Lu3Pd4 (R-3, No. 148) by r2SCAN meta-GGA => unit cell volume (hexagonal axes, 42 atoms) 810.6 Å³
tetragonal CsAuCl3 perovskite by r2SCAN meta-GGA => unit cell volume 611.2 Å³, number of atoms in the cell 20